Calculated properties

Mg2Ga2Al3 (space group C2/m) | r2SCAN | unit-cell volume (Z = 2): 254.4 Å³ | volume per atom: 18.17 Å³
Rb$_5$Ti$_{24}$Cl$_{29}$ (space group C2/m) | r2SCAN+rVV10 | volume of the conventional unit cell: 2531 Å³ | number of atoms in the cell: 116 | volume per atom: 21.82 Å³
Mg2OsH6 (space group Fm-3m) | PET-OMAD-S (machine-learned potential) | volume of the conventional unit cell: 289.6 Å³ | number of atoms in the cell: 36
ScBAl$_2$N$_4$ (space group P$\bar{4}$2m) | PBE | cell volume (8 atoms): 82.01 Å³
PtGa (space group P2$_1$3) | LAK | unit cell volume (8 atoms): 123.2 Å³
WC-type NbN (space group P-6m2) | PBEsol | volume of the unit cell: 21.28 Å³ | number of atoms in the cell: 2
K$_2$Si$_2$O$_5$ (space group Cc) | RPBE (remark: it relaxed far from the starting structure) | conventional cell volume: 1824 Å³ | number of atoms in the cell: 108 | volume per atom: 16.89 Å³
D022 NbAl3 (space group I4/mmm) | MACE-MPA-0 (machine-learned potential) | volume of the unit cell: 123.8 Å³ | number of atoms in the cell: 8 | volume per atom: 15.47 Å³
ScRuN (space group Ibam) | r2SCAN | unit cell volume (Z = 32): 1168 Å³
WS$_2$ (space group Pnma) | r2SCAN | cell volume (Z = 4): 232.4 Å³
Mn$_5$CuGe$_2$ (space group Amm2) | r2SCAN | cell volume V: 227.1 Å³ | number of atoms in the cell: 16 | volume per atom: 14.19 Å³
Zn$_5$S$_4$Se (space group I$\bar{4}$) | r2SCAN | cell volume V: 403.2 Å³ | number of formula units Z: 2
LiAgScAlSe$_4$ (space group I$\bar{4}$) | HSE06 | cell volume: 407.8 Å³ | number of formula units Z: 2
CsPaSe$_3$ (space group Cmcm) | HSEsol | conventional cell volume: 656.2 Å³ | number of formula units Z: 4 | volume per atom: 32.81 Å³
Sc$_2$CF$_2$ (space group P$\bar{3}$m1) | r2SCAN | unit cell volume: 62.80 Å³ | number of atoms in the cell: 5 | volume per atom: 12.56 Å³
Sb$_4$As$_2$TeS$_3$ (space group Cm) | rev-vdW-DF2 | volume of the unit cell: 518.7 Å³ | number of formula units Z: 2